Computed values

Formula; Symmetry; Method; Result
zirconium sulfide (ZrS₂); #187; rev-vdW-DF2; unit-cell volume (9 atoms) 205.8 Å³
barium platinum zinc germanide (BaPtZn₂Ge); #107; HSE06; "cell volume 214.7 Å³; number of formula units Z 2; volume per atom 21.47 Å³"
ZnB2GeN4; I-42m; r2SCAN; "unit-cell volume 133.5 Å³; number of formula units Z 2"
molybdenum silicide (MoSi); #129; PET-OMAD-S (machine-learned potential); unit cell volume (4 atoms) 55.05 Å³
RuO4; C2/c; r²SCAN+D3(BJ); "conventional cell volume 291.0 Å³; number of atoms in the cell 20"
strontium zinc nitride (SrZn₂N₂); #164; PBEsol; "cell volume 66.25 Å³; number of formula units Z 1"
zinc cadmium selenide (ZnCdSe₂); #160; r2SCAN; "cell volume V (hexagonal axes) 617.4 Å³; number of formula units Z 6"
aluminum lanthanum indium silicide (Al₂LaInSi); #107; optB88-vdW; volume of the unit cell (Z = 2) 221.1 Å³
titanium niobium carbide (Ti₂NbC); #12; MS-B86bl; "conventional cell volume 114.6 Å³; number of atoms in the cell 8"
ZrZnInAl intermetallic; #47; PBEsol; "unit-cell volume 71.85 Å³; number of atoms in the cell 4; volume per atom 17.96 Å³"
uranium silicide (USi₂); #141; revPBE+D3; "conventional cell volume 204.6 Å³; number of atoms in the cell 12"
PbS; Pm-3m; PBEsol+D3; unit cell volume (2 atoms) 44.85 Å³